With r²SCAN, we obtain for Cs₄RhO₅ [P2₁/m, #11] an energy above competing phases of 33 meV/atom.
Calculations on SrCu₂Sb₂ [P4/nmm, #129] with r2SCAN+rVV10 yield an energy above competing phases of -10 meV/atom and a states at Fermi level of 0.28 per eV per atom.
With r²SCAN, we obtain for pyrite IrO₂ (remark: with spin-orbit coupling) an energy above competing phases of 91 meV/atom.
Calculations on Ta₃O₆N [Cm, #8] with r2SCAN+rVV10 yield an energy above competing phases of 44 meV/atom and a cohesive energy of 7.47 eV/atom.
With r²SCAN, we obtain for Fe2CrWN4 [Cmcm] an energy above competing phases of 19 meV/atom and a states at Fermi level of 0.20 per eV per atom.
With r2SCAN+rVV10, we obtain for Ta₈Zn [I4/mmm, #139] (remark: with spin-orbit coupling) an energy above competing phases of 51 meV/atom.